At the GGA-PBE level, GaZn2Li (Fm-3m, No. 225) shows a unit cell volume of 244.2 Å³ and a number of atoms in the cell of 16. At the r²SCAN level, GaMnIr2 (R-3m, No. 166) shows a conventional cell volume (hexagonal axes, 12 atoms) of 169.6 Å³. According to GGA-PBEsol, Ag2Sc2Sr3O5Se2 (I4/mmm, No. 139) has a cell volume V of 464.3 Å³ and a number of atoms in the cell of 28. According to CHGNet 0.3.0 (machine-learned potential), HfZr2GeO8 (Pmm2) has a volume of the unit cell (12 atoms) of 136.1 Å³. At the HSE level, Bi4La2O9 (C2, No. 5) shows a volume of the conventional unit cell (30 atoms) of 506.1 Å³. According to r²SCAN, Pd2RhSr2BaB3N3 (P-4m2, No. 115) has a unit cell volume (Z = 2) of 362.9 Å³. At the r²SCAN level, AgCu4Zr (F-43m, No. 216) shows a unit cell volume (24 atoms) of 332.9 Å³. According to GGA-PBEsol, pyrolusite (MnO2) has a unit cell volume of 54.22 Å³ and a number of atoms in the cell of 6. According to SevenNet-0 (machine-learned potential), Pr2O2S (P-3m1, No. 164) has a unit cell volume (5 atoms) of 96.63 Å³. According to SevenNet-l3i5 (machine-learned potential), PbTiN2 (R-3m) has a cell volume (hexagonal axes, 12 atoms) of 161.1 Å³ and a volume per atom of 13.42 Å³. According to r²SCAN, ordered Sn0.5Ge0.5S (Pmc2_1, No. 26) has a conventional cell volume (8 atoms) of 189.0 Å³ and a volume per atom of 23.62 Å³. According to GGA-PBE, Heusler Ni2MgSb has a unit cell volume of 236.6 Å³, a number of atoms in the cell of 16 and a volume per atom of 14.79 Å³.